First-principles data

crystal  symmetry  system  theory  remark  result
Sb2TeSe2  #160  temperature: 300  Boltzmann equation in the hybrid HSE06+D3  -  average lattice thermal conductivity at 300 K from the Boltzmann transport equation (HSE06) 1.43 W/(m·K); lowest directional lattice thermal conductivity at 300 K from the Boltzmann transport equation with HSE06 0.85 W/(m·K); lattice thermal conductivity anisotropy ratio κ_max/κ_min at 300 K (BTE, HSE06) 2.03; phonon ⟨Γ/ω⟩ at 300 K (HSE06, BTE) 4.56 %; coherence fraction κC/κL at 300 K (HSE06, BTE) 14.82 %
Ca2Sn  Pnma  temperature: 300  Boltzmann equation in the hybrid HSE06  -  average lattice thermal conductivity at 300 K from the Boltzmann transport equation (HSE06) 1.39 W/(m·K); lowest directional lattice thermal conductivity at 300 K from the Boltzmann transport equation with HSE06 1.24 W/(m·K); lattice thermal conductivity anisotropy ratio κ_max/κ_min at 300 K (BTE, HSE06) 1.27; phonon ⟨Γ/ω⟩ at 300 K (HSE06, BTE) 2.23 %; coherence fraction κC/κL at 300 K (HSE06, BTE) 8.80 %
CrF2  P21/c  temperature: 300  Boltzmann equation in the hybrid HSE06  without scattering by spins  average lattice thermal conductivity at 300 K from the Boltzmann transport equation (HSE06) 5.52 W/(m·K); lowest directional lattice thermal conductivity at 300 K from the Boltzmann transport equation with HSE06 2.00 W/(m·K); lattice thermal conductivity anisotropy ratio κ_max/κ_min at 300 K (BTE, HSE06) 4.88
ScTa3S6  #155  temperature: 300  Boltzmann equation in the hybrid HSE06  -  average lattice thermal conductivity at 300 K from the Boltzmann transport equation (HSE06) 29.03 W/(m·K); lowest directional lattice thermal conductivity at 300 K from the Boltzmann transport equation with HSE06 12.18 W/(m·K); lattice thermal conductivity anisotropy ratio κ_max/κ_min at 300 K (BTE, HSE06) 3.07; phonon ⟨Γ/ω⟩ at 300 K (HSE06, BTE) 0.38 %; coherence fraction κC/κL at 300 K (HSE06, BTE) 0.33 %
GaCrO3  #161  temperature: 300  Boltzmann equation in the hybrid HSE06  without scattering by spins  average lattice thermal conductivity at 300 K from the Boltzmann transport equation (HSE06) 18.46 W/(m·K); smallest eigenvalue of the HSE06 κl tensor at 300 K 17.6 W/(m·K); lattice thermal conductivity anisotropy ratio κ_max/κ_min at 300 K (BTE, HSE06) 1.15